Calculations on MgHf12In3 [P4/mmm] with r2SCAN yield a partial DOS of Hf 5d states at E_F per eV and Hf atom of 0.94, a partial DOS of In 5s states at E_F per eV and In atom of 0.019 and a partial DOS of In 5p states at E_F per eV and In atom of 0.21.
With r2SCAN, we obtain for Fe6GaGe (iron gallium germanide) [P4/mmm] a partial DOS of Fe 3d states at E_F per eV and Fe atom of 0.42, a partial DOS of Ga 4s states at E_F per eV and Ga atom of 0.021, a partial DOS of Ga 4p states at E_F per eV and Ga atom of 0.32, a partial DOS of Ge 4s states at E_F per eV and Ge atom of 0.026 and a partial DOS of Ge 4p states at E_F per eV and Ge atom of 0.42.